KLi2Sb in Fm-3m, #225 / AFQMC on cohesion (against r2SCAN+rVV10) / correction by AFQMC to the cohesive energy: 0.02 eV per atom
Cu2GaAlS4 in I-4, #82 / AFQMC on cohesion (against r2SCAN) / correction by AFQMC to the cohesive energy: 0.04 eV per atom